Within HSE06+D3(BJ), WSeTe (P3̄m1) is found to have a calculated energy gap of 0.91 eV.

Within hybrid DFT (HSE06), ordered GeTe₀.₅Se₁.₅ (C2) is found to have a calculated energy gap of 1.74 eV.

Within DFT (r2SCAN), Pd₅Mg₂As (Pbam) is found to have a calculated energy gap of 0.00 eV.

Ga5As3Se3 (Pmm2) was studied in r2SCAN+rVV10, where its calculated energy gap equals 0.95 eV. Experimentally, Ga2.5As1.5Se1.5 (alloy, sphalerite, F-43m) has a band gap of 1.6 eV (conductivity and Hall vs temperature).

Within DFT (r2SCAN), In₁₂AgCa₄ (Im3̄m) is found to have a calculated energy gap of 0.00 eV.

NiAs-type IrSn (P63/mmc) (-1.5% biaxial strain in the (11-20) plane) was studied in hybrid DFT (HSE06), where its calculated energy gap equals 0.00 eV.

Within DFT (PBEsol), Os₂Sb₂TeS (P1̄) (-3.6% uniaxial strain along [010], other dimensions held) is found to have a calculated energy gap of 0.63 eV.

Within HSE03, Ir₄Ta₂ScYSb₂P₂ (Pm) is found to have a calculated energy gap of 1.01 eV.

Within DFT (PBEsol), PdBaSe₃ (P6₃/mmc) is found to have a calculated energy gap of 0.00 eV.

Within hybrid DFT (HSE06), Bi₆MgO₁₆S₂ (C2) is found to have a calculated energy gap of 4.30 eV.

Sn₂Ca₆NH (Fm3̄m) was studied in hybrid DFT (HSE06), where its calculated energy gap equals 0.99 eV.

Within HSE06+D3(BJ), C₉H₅N (P1̄) (at 2 GPa) is found to have a calculated energy gap of 3.80 eV.

Sc2BiSe (R-3m) was studied in hybrid DFT (HSE06), where its calculated energy gap equals 0.00 eV.

AuNiTi₂ (P4mm) (+2.4% biaxial strain in the (100) plane) was studied in SCAN+rVV10, where its calculated energy gap equals 0.00 eV.

Rb2HfCl6 (P-3m1) (on the lattice of Rb2TiCl6) was studied in evGW0@r2SCAN, where its calculated energy gap equals 7.27 eV.

Within DFT (r2SCAN), In₆Cu₆Sm (Immm) (remark: 4f levels left out) is found to have a calculated energy gap of 0.00 eV.

Within r2SCAN+rVV10, RbBaAs3 (C2/m) is found to have a calculated energy gap of 0.59 eV.

TiHfK₂S₄ (P2/m) was studied in DFT (PBEsol), where its calculated energy gap equals 0.00 eV.

Within GW (G0W0@r2SCAN), NiGeO₃ (R3̄) is found to have a calculated energy gap of 4.26 eV.

Within hybrid DFT (HSE06), NiAg₇F₁₂ (R3̄) is found to have a calculated energy gap of 0.00 eV.

TlNaKI₃ (P2₁/m) was studied in r2SCAN+rVV10, where its calculated energy gap equals 2.94 eV.

lime (CaO) (at 8 GPa) was studied in hybrid DFT (HSE06), where its calculated energy gap equals 5.30 eV. Measurements on CaO (Fm-3m) at ambient pressure find a band gap of 7.0 eV.

Zr₃O (R3̄c) was studied in HISS, where its calculated energy gap equals 0.00 eV.

AlMgSr (Imm2) was studied in DFT (r2SCAN), where its calculated energy gap equals 0.00 eV.